Q: What does r²SCAN give for hexagonal Y3Sc3CoIn2 [No. 189]?
A: The mean spins with what they induce (Co) is 2.13 μB.

Task: estimate the r²SCAN result for Sr5BiNi2O10 [I4/mmm].
Answer: mean spins with what they induce (Ni) 0.50 μB

Task: estimate the r²SCAN result for monoclinic Zn2MnPd2O8 [No. 12].
Answer: mean spins with what they induce (Mn) 3 μB

Q: What does r²SCAN give for tetragonal HfTi2Bi [No. 123] (remark: The state that began with all its spins parallel has moments of quite other sizes, and lies 64 meV per spin above this order in r2SCAN, which is far less than in the model. So its spins don't follow the model, and none of these values can be relied on)?
A: The mean spins with what they induce (Ti) is 1.42 μB.

Task: estimate the r²SCAN result for hexagonal Zr3Ti2Sb3 [No. 193] (remark: With all its spins parallel, the crystal lies 1.4 meV per spin above this order in r2SCAN, which is far less than in the model. So its spins don't follow the model, and none of these values can be relied on).
Answer: mean spins with what they induce (Ti) 0.79 μB

Q: What does r2SCAN+U give for monoclinic CoMnAsO6 [No. 15]?
A: The mean spins with what they induce (Co) is 4 μB and the mean spins with what they induce (Mn) is 3 μB.

Task: estimate the r²SCAN result for A15 V3Ge.
Answer: mean spins with what they induce (V) 0.16 μB

Task: estimate the r²SCAN result for monoclinic NaNd2RuO6 [No. 14].
Answer: mean spins with what they induce (Ru) 3 μB

Q: What does r2SCAN+rVV10 give for triclinic PbRuF7 [No. 2]?
A: The mean spins with what they induce (Ru) is 3 μB.

Task: estimate the r2SCAN+U result for rhombohedral GaCrF6 [No. 148].
Answer: mean spins with what they induce (Cr) 3 μB

Task: estimate the r²SCAN result for pyrite-type MnSe2.
Answer: mean spins with what they induce (Mn) 4.85 μB

Q: What does r²SCAN give for tetragonal Sr3CoON2 [No. 123]?
A: The mean spins with what they induce (Co) is 3 μB.

Q: What does r²SCAN give for Ho3Co2Zn4 [C2/m]?
A: The mean spins with what they induce (Co) is 0.91 μB.

Q: What does r2SCAN+rVV10 give for monoclinic K2NbI4Br2 [No. 12]?
A: The mean spins with what they induce (Nb) is 1 μB.

Q: What does r²SCAN give for Sr3Cu2O5 [Immm]?
A: The mean spins with what they induce (Cu) is 0.58 μB.

Q: What does r²SCAN give for trigonal CaMn2Bi2 [No. 164]?
A: The mean spins with what they induce (Mn) is 4.74 μB.

Task: estimate the r2SCAN+U+rVV10 result for AuTiF6 [C2/m].
Answer: mean spins with what they induce (Au) 1 μB

Q: What does r²SCAN give for trigonal GdY2N3 [No. 164]?
A: The mean spins with what they induce (Gd) is 7 μB.

Task: estimate the r2SCAN+U result for RbCoF3 [Pm-3m].
Answer: mean spins with what they induce (Co) 3 μB

Task: estimate the r2SCAN+U result for tetragonal SmCrO4 [No. 98].
Answer: mean spins with what they induce (Cr) 1 μB

Q: What does r2SCAN+U give for Na3CoGa3O8 [R-3m]?
A: The mean spins with what they induce (Co) is 1 μB.

Task: estimate the r²SCAN result for orthorhombic LaMnInSe3 [No. 63].
Answer: mean spins with what they induce (Mn) 4.91 μB

Task: estimate the r²SCAN result for orthorhombic Nd2Co2SiC [No. 71].
Answer: mean spins with what they induce (Co) 0.70 μB

Task: estimate the r²SCAN result for tetragonal Ba2CuTeO6 [No. 139].
Answer: mean spins with what they induce (Cu) 0.92 μB